First-principles data

| Formula | Space group | Case | Theory | Remark | Result | measured |
|---|---|---|---|---|---|---|
| HfSiO4 | I41/amd | Ti on Hf's site next to a vacancy of O | PBE0 | - | pairing energy for Ti_Hf^0 + v_O^2+ ⇌ (Ti_Hf-v_O)^2+ (> 0 is attractive) 0.46 eV; pairing energy for Ti_Hf^0 + v_O^+ ⇌ (Ti_Hf-v_O)^+ (> 0 is attractive) 1.14 eV; pairing energy for Ti_Hf^0 + v_O^0 ⇌ (Ti_Hf-v_O)^0 (> 0 is attractive) 0.40 eV; pairing energy for Ti_Hf^- + v_O^0 ⇌ (Ti_Hf-v_O)^- (> 0 is attractive) 0.27 eV; pairing energy for Ti_Hf^2- + v_O^0 ⇌ (Ti_Hf-v_O)^2- (> 0 is attractive) 0.91 eV | - |
| triclinic O20YZr9 | P1, triclinic | - | r²SCAN | - | energy above hull (E_hull) 70 meV atom⁻¹; cohesion energy 7.37 eV/atom; crystallographic density Dx 5.90 g/cc | - |
| ScNi/Si(110) stack | - | - | r²SCAN | - | interface energy E_int -0.49 J/m2 | - |
| ML PdSe2 supported on Pd(110) | - | - | r2SCAN+rVV10 | the sheet didn't stay whole | work per unit area to rigidly separate the interface 2.02 J/m2; interlayer spacing at the contact 1.79 Å; work function Φ of the contact 4.82 eV; vacuum level shift on adding the 2D layer 0.161 eV | - |
| orthorhombic RhScSi | Pnma, orthorhombic | - | r²SCAN | - | crystallographic density Dx 6.12 g/cc; formation energy ΔEcp relative to the most competing phases -78 meV atom⁻¹; cohesion energy 5.89 eV/atom; D(EF) 0.35 per eV per atom | - |
| cinnabar (mercuric sulfide) | - | - | HSEsol | - | computed energy gap 2.18 eV | band gap = 2.1 eV (red form) |
| MoSi2-type Al2Os | - | - | GGA-PBE | - | enthalpy of formation -0.55 eV/atom | - |
| GaTaO4 | Pna21 | (010) surface, 4.6 Å film | r²SCAN | - | surface ionisation energy 8.37 eV | - |
| tetragonal AsCa4OP | I4mm, tetragonal | - | r²SCAN | - | Ca root mean square displacement (1D RMSD) at 298 K 0.106 Å; As root mean square displacement (1D RMSD) at 298 K 0.089 Å; P root mean square displacement (1D RMSD) at 298 K 0.094 Å; O root mean square displacement (1D RMSD) at 298 K 0.105 Å | - |
| orthorhombic LaOS | Cmce, orthorhombic | 300 K | r²SCAN | - | κph 5.8 W/(m K); kL (no isotope scattering) 5.8 W/(m K); lattice contribution to the thermal conductivity with 100 nm grains 3.9 W/(m K); lattice thermal diffusivity 3.1 mm²/s; CV 1.86 MJ/(m³ K); Cv-weighted anharmonic phonon linewidth as % of frequency 2.1 | - |
| BaAg2SnTeS3 | P1 | - | r2SCAN+rVV10 | without LO-TO splitting | top zone-centre optical mode 347 cm-1 | - |
| orthorhombic BFMg2O3 | Pnma, orthorhombic | missing F atom | r2SCAN with HSE06 band edges | further charges may be stable | 300 K emission peak width (FWHM) for capture of a VBM hole by the 0 charge state 0.88 eV | - |
| Li4SBr2 | P4122 | - | r²SCAN | - | energy above hull (E_hull) 57 meV atom⁻¹; cohesion energy 3.29 eV/atom; crystallographic density Dx 2.39 g/cc | - |
| tetragonal Ga3MoPt12 | P4/mmm, tetragonal | - | r²SCAN | metallic, and in good metals electrons carry most of the heat | Pugh ratio (K/G) 2.96; longitudinal sound velocity vL 4.39 km s⁻¹; sound velocity vT (shear mode) 2.12 km s⁻¹; average elastic wave velocity vm 2.38 km s⁻¹; Debye temperature (ΘD) 287 K; κL,min 0.79 W/(m K) | - |
| monoclinic hafnium dioxide | P21/c, monoclinic | complex formed by a S dopant on an O site and the F interstitial | HSE | S_O–F_i(+5) can rearrange into a lower defect; the host may rearrange around S_O–F_i(+5); S_O–F_i(+5) may not be converged; S_O–F_i(+3) can rearrange into a lower defect; S_O–F_i can rearrange into a lower defect; the host may rearrange around S_O–F_i(+3) | (5+/3+) charge transition level above the VBM 1.31 eV; (5+/3+) charge transition level below the CBM 4.38 eV | - |
| monoclinic PdRa4 | P2/m, monoclinic | - | r2SCAN+rVV10 | - | volume per atom 57.9 A^3/atom | - |
| tetragonal Mo3N4Ta3 | P4mm, tetragonal | - | r²SCAN | - | compression modulus 331 GPa | - |
| hexagonal GaN(0001)B on a rhombohedral MoS2(0001) substrate, fit 2 | - | - | r2SCAN+rVV10 | - | W_sep 0.661 J/m2; shortest interatomic distance across the interface 2.33 Å; potential step due to the interface dipole 0.219 eV | - |
| TiSi2(001) (C49 type)–Ti(0001) interface | - | - | r2SCAN+rVV10 | this method failed its lab check | W_sep 4.07 J/m2; Wad (capped at 2γ_metal) 4.07 J/m2; contact angle θ 46 ° | - |
| monoclinic Ca2O6PdRu | C2/m, monoclinic | - | r²SCAN | - | magnetic ordering temperature in the mean-field approximation 209 K; spin-wave bandwidth 435 meV | - |
| triclinic C11H15N3O6 | P-1, triclinic | - | r2SCAN+rVV10 | - | occupation n_2p per N atom 2.9; VBM-referenced center of mass of the occupied N 2p partial DOS -5.41 eV | - |
| C9H10N4O4 | P-1 | - | r2SCAN+rVV10 | - | Pugh ratio (K/G) 2.15; longitudinal sound velocity vL 3.80 km s⁻¹; sound velocity vT (shear mode) 2.03 km s⁻¹; average elastic wave velocity vm 2.27 km s⁻¹; Debye temperature (ΘD) 323 K; κL,min 1.0 W/(m K) | - |
| tetragonal spinel LiZnNbO4 | P4322 | - | HSE06+D3 | - | computed minimum direct band gap 4.84 eV | - |
| Ba2SrUO6 | P21/c | electrons | HSE06 + SOC | The electrons are so heavy that they may hop rather than move in bands, which the calculation assumes | absolute Seebeck coefficient S(T = 300 K) at doping level N = 1e+18 cm⁻³ -788 μV/K; absolute Seebeck coefficient S(T = 300 K) at doping level N = 1e+19 cm⁻³ -589 μV/K; absolute Seebeck coefficient S(T = 300 K) at doping level N = 1e+20 cm⁻³ -391 μV/K; absolute Seebeck coefficient S(T = 300 K) at doping level N = 1e+21 cm⁻³ -189 μV/K | - |